Computed values

Formula & Functional & Result \\
\hline
Te(10-10)/PdSe(100) interface & r²SCAN+rVV10 & interfacial work of separation 0.66 J/m2; minimum atom–atom distance between film and substrate 2.59 Å; interface dipole potential -0.81 eV \\
Zr$_{5}$Si$_{3}$(10-10)/CoGe$_{2}$(201) interface & r²SCAN+rVV10 & interfacial work of separation 3.52 J/m2; minimum atom–atom distance between film and substrate 2.44 Å; contact potential V$_{c}$ -1.18 eV \\